Computed values

Ba2GaTiSe5 in Cmc21, No. 36 by r²SCAN+rVV10 => magnon bandwidth W 83 meV
PdPt4Cu in P4/mmm, No. 123 by DFT (r2SCAN) => magnon bandwidth W 385 meV
Zr5Ga3 in P63/mcm, No. 193 by DFT (r2SCAN) => magnon bandwidth W 216 meV
CdIrCl6 in C2, No. 5 by DFT (r2SCAN) => magnon bandwidth W 144 meV
AgMnSeF2 in P4/mmm, No. 123 by DFT (r2SCAN) => magnon bandwidth W 151 meV
Zr5Ga2Sn in I4/mcm, No. 140 by DFT (r2SCAN) => magnon bandwidth W 599 meV
LaHgTc2O8 in P-3m1 by DFT (r2SCAN) => magnon bandwidth W 246 meV
CaNi2Ga2 in I4/mmm, No. 139 by DFT (r2SCAN) => magnon bandwidth W 287 meV